First-principles data

Formula	Space group	Theory	Result
Ba2RuN2	I4/mmm	SCAN+rVV10	cell volume V (10 atoms) 223.5 Å³; volume per atom 22.35 Å³
CuGa3O6	#53	r²SCAN	conventional cell volume 215.4 Å³; number of atoms in the cell 20
Zn5CdB2P2O14	#1	SevenNet-l3i5 (machine-learned potential)	unit-cell volume 284.2 Å³; number of formula units Z 1; volume per atom 11.84 Å³
Pt3Cu5	#119	EAM (force field)	cell volume 197.0 Å³; number of atoms in the cell 16; volume per atom 12.31 Å³
Ba2VO4	#139	HSE	unit cell volume (14 atoms) 210.3 Å³
LiInSb	P-3m1	r²SCAN	volume of the unit cell (Z = 2) 166.4 Å³; volume per atom 27.73 Å³
In4SbP3	#215	PET-MAD-S 1.6 (machine-learned potential)	cell volume 222.7 Å³; number of formula units Z 1
BaBiO3	#146	r²SCAN	volume of the conventional unit cell (hexagonal axes) 545.7 Å³; number of atoms in the cell 30; volume per atom 18.19 Å³
MnRh2Ga	#139	r²SCAN	unit-cell volume (Z = 2) 109.5 Å³; volume per atom 13.69 Å³
Zr2Ir6B	#225	mBEEF	conventional cell volume 510.1 Å³; number of atoms in the cell 36
KZnZrF7	#63	r²SCAN	unit cell volume (40 atoms) 562.4 Å³; volume per atom 14.06 Å³
CaCo2SiSb	#107	HSE	unit cell volume 167.8 Å³; number of atoms in the cell 10
BaZrPd2Sb2	P-3m1	MACE-MPA-0 (machine-learned potential)	cell volume (Z = 1) 150.9 Å³
NaAg2Sb	Fm-3m	SevenNet-l3i5 (machine-learned potential)	conventional cell volume 343.2 Å³; number of atoms in the cell 16
Heusler Mn2VGa	#225	GGA-PBEsol	conventional cell volume (16 atoms) 188.6 Å³
HfW3S4O4	#65	DFT-LDA	cell volume V 345.9 Å³; number of formula units Z 2